Compound  Space group  Functional  Result
EuPtZn2Ge  I4mm  r2SCAN  volume of the unit cell (10 atoms) 191.8 Å³
PdSe  P63/mmc  PET-OMAD-S (machine-learned potential)  volume of the unit cell (4 atoms) 71.05 Å³
Ba₂BiInSe₅  Cmc2₁  PBE  volume of the unit cell 1134 Å³; number of atoms in the cell 36
Zr₂S₃Se  P3m1  rev-vdW-DF2  volume of the unit cell (12 atoms) 281.1 Å³
MgSiPoTe₄  I-4  r2SCAN+rVV10  volume of the unit cell (Z = 2) 457.9 Å³
Ag₂AuCu₅  Immm  EAM (force field)  volume of the unit cell 452.9 Å³; number of atoms in the cell 32
NaCaCO₃F  P-6m2  PBEsol  volume of the unit cell 92.99 Å³; number of atoms in the cell 7
Pb3SnSSe3  Cm  PBEsol  volume of the unit cell (16 atoms) 435.1 Å³